DFT results

With r2SCAN, we obtain for Ga3In3Sn8 (space group Immm, #71) a resistivity × MFP, worst axis of 13.8 ×10⁻¹⁶ Ω m².

With r2SCAN, we obtain for AuInNiSn (space group P3m1, #156) a formation energy per atom of -0.2 eV/atom.

With r2SCAN, we obtain for GaLa2Zn2 (space group C2/m, #12) a magnetic moment of 0.1 μ_B/atom.

With TASK, we obtain for Ge6SSe4Te (space group Cm) a calculated smallest direct gap of 0.740 eV.

Calculations on amorphous Sb23Ge9In5Se63 with r2SCAN+rVV10 (remark: a learned potential made the glass) yield a mass density of 4.953 g/cc, a Young's modulus E of 18.568 GPa, a mean coordination number (MCN) of 2.717, a bond length (mean) of 2.573 Å and an energy of formation from the elements of -0.242 eV/atom.

With r2SCAN, we obtain for AgBaCa2F8 (space group P-1, #2) a Curie–Weiss temperature of 2.6 K.

With HSE06 + spin-orbit coupling, we obtain for free holes in SSr5Te4 (space group I4/mmm, #139) a peak relaxation-time-normalized power factor at 600 K with S at least 100 μV K⁻¹ in absolute value of 8.6 ×10¹⁰ W/(m K² s).

Calculations on Hf2ZrTiN4 (space group C2/m) (+1.5% biaxial strain in the (100) plane) with r2SCAN yield a density of states within about 0.2 eV of the Fermi energy of 0.369 states/eV per atom, a strain energy per atom of 7.407 meV atom⁻¹ and an average in-plane normal stress (+ tensile, − compressive) of 7.282 GPa.

With PET-MAD-S 1.6 (machine-learned potential), we obtain for CsCuF6Ge (space group P312, #149) (remark: without LO-TO splitting) a highest-frequency Γ mode without LO–TO splitting of 585 cm-1.

Calculations on CoCuZr4 (space group Cmmm, #65) with MACE-MPA-0 (machine-learned potential) (remark: without LO-TO splitting) yield a highest-frequency Γ mode without LO–TO splitting of 185 cm-1.

With r2SCAN, we obtain for Br2GeLi6O4 (space group F-43m, #216) an asymmetry parameter η of the O EFG tensor of 0.00, an O NQCC (absolute value) of 5.86 MHz and a highest O NQR frequency of 1.76 MHz.

When OSZr (cubic, P213) is measured, the density is 4.87 g/cm³. Calculations on OSZr (space group P-62m, #189) with r2SCAN yield a ρ of 5.66 g/cc, an E_compound − E_competing phases of 388 meV atom⁻¹ and an atomization energy per atom of 6.24 eV/atom.

Calculations on TiV2C (space group Cmmm) with r2SCAN yield a hyperbolic window width ΔE of 0.00 eV, a chroma of 6, a L* of 79.3, a colour coordinate a* of -2, a b* (yellowness/blueness) of 5 and a lowest principal plasma energy of 2.98 eV.

With r2SCAN, we obtain for NiPtV (space group Pmmm, #47) a μ_Ni of 0.08 μB.

With r2SCAN+U+rVV10, we obtain for Sr2CrCl6 (space group P21/c) an average Bader volume of Sr of 18.2 Å3, an average Bader volume of Cr of 11.2 Å3 and an average Bader volume of Cl of 29.4 Å3.

With r2SCAN, we obtain for Tb2PbO (space group P4/nmm) (remark: 4f moments left out) a magnetic moment of 0.0 μ_B/atom.

With HSE06, we obtain for NiPtRh4 (space group Pm, #6) a calculated band-gap energy of 0.0 eV.

Calculations on amorphous Sn12Ge22Te66 (at.%) with r2SCAN+rVV10 (remark: a learned potential made the glass) yield a c_v (harmonic, 500 K) of 0.216 J/(g K) and a c_v (harmonic, 600 K) of 0.217 J/(g K).

Calculations on TaTi3 (space group I4/mmm, #139) with TM yield a density of states within about 0.2 eV of the Fermi energy of 1.548 states/eV per atom and an average band velocity magnitude at E_F of 2.966 10⁵ m/s.

Calculations on amorphous (HfO2)0.5(MgO)0.28(ZrO2)0.22 with r2SCAN+rVV10 (remark: a learned potential made the glass; this method failed its lab check; its conductivities tend to be low) yield a 100 K thermal conductivity by the Allen-Feldman (AF) method of 0.411 W/mK, a 150 K thermal conductivity by the Allen-Feldman (AF) method of 0.588 W/mK, a 200 K thermal conductivity by the Allen-Feldman (AF) method of 0.721 W/mK, a 250 K thermal conductivity by the Allen-Feldman (AF) method of 0.816 W/mK, a 400 K thermal conductivity by the Allen-Feldman (AF) method of 0.966 W/mK and a 500 K thermal conductivity by the Allen-Feldman (AF) method of 1.01 W/mK.

Calculations on I10OsTb6 (space group P-1, #2) with r2SCAN+rVV10 yield a mean atomic volume of 37 A^3/atom.

With HSE06, we obtain for Sb on the Al site in AlInSb2 (space group P-4m2, #115) a (+1/+2) CTL above the VBM of 0.34 eV, a (+1/+2) CTL below the CBM of 0.92 eV, a (0/+1) CTL above the VBM of 0.71 eV and a (0/+1) CTL below the CBM of 0.55 eV.

Calculations on GdSnAl3 (space group I4mm) with SevenNet-l3i5 (machine-learned potential) yield a lowest zone-center optical phonon frequency (negative if imaginary) of -34.94 cm-1.

With r2SCAN, against HSE06's band edges, we obtain for an Al-on-Si substitution in InNaP4Si2 (space group I-4, #82) a depth of the donor charge transition level from the CBM of 0.64 eV, an acceptor energy level E_A measured from the top of the valence band of 1.00 eV, a distance of the deepest charge transition level from the closer band edge of 0.64 eV, a defect luminescence band maximum of 0.92 eV and a defect capture barrier E_b (classical) of 1.36 eV.

With r2SCAN, we obtain for Au2RhSc (space group I-4m2, #119) a shortest Rh–Au distance of 2.87 Å, a shortest Sc–Au distance of 2.87 Å and a shortest Sc–Rh distance of 2.87 Å.

Calculations on Rb2BeTe2 (space group Ibam) with r2SCAN+rVV10 yield an effective mass of electrons along the crystallographic c axis of 0.45 mₑ, a m_e*[100] of 0.67 mₑ and a conduction-band effective mass along b of 1.1 mₑ.

With r2SCAN, we obtain for Rh3Sc2Zn (space group P-3m1, #164) a magnetic moment of 0.0 μ_B/atom.

Calculations on MgZrO3 (space group Pnma) with r2SCAN shifted to the HSE06 gap yield a static refractive index n(0) of 1.97, an ε_inf of 3.90, a refractive index n (λ = 589 nm) of 2.01, a birefringence Δn at long wavelengths of 0.038, a birefringence at a wavelength of 589 nm of 0.042 and an Abbe number V_d of 39.

Calculations on Al2Pd8Sb (space group C2/m, #12) with r2SCAN yield a main component V_zz of the EFG tensor at Al of 1.27 ×10²¹ V/m², an asymmetry parameter η of the Al EFG tensor of 0.50, an Al NQCC (absolute value) of 4.49 MHz, a highest Al NQR frequency of 1.29 MHz, a main component V_zz of the EFG tensor at Sb of -10.4 ×10²¹ V/m² and an asymmetry parameter η of the Sb EFG tensor of 0.27.

Calculations on Rb2Pm2NpS6 (space group C2/m) with r2SCAN+rVV10 shifted to the HSE06 gap yield an index of refraction at 589 nm for light polarized perpendicular to the ab-plane of 2.04, a refractive index for 589 nm light polarised at an angle of 5° to the a-axis of 2.23 and a refractive index for 589 nm light polarised at an angle of 5° to the b-axis of 2.24.

With r2SCAN+rVV10, we obtain for tetragonal TiH2 (112) on top of rhombohedral LiTaO3 (11-20) a shortest film–substrate distance of 1.88 Å and an interface dipole potential step ΔV of -0.29 eV.

Calculations on a native O interstitial in scheelite-type O4VY (optimal growth conditions for forming the defect) with r2SCAN with HSE06 band edges yield a charge-state +2 formation energy (E_F at the VB maximum) of 1.21 eV, a charge-state +1 formation energy (E_F at the VB maximum) of 1.82 eV, a charge-state 0 formation energy (E_F at the VB maximum) of 2.94 eV, a charge-state -1 formation energy (E_F at the VB maximum) of 5.91 eV and a charge-state -2 formation energy (E_F at the VB maximum) of 8.48 eV.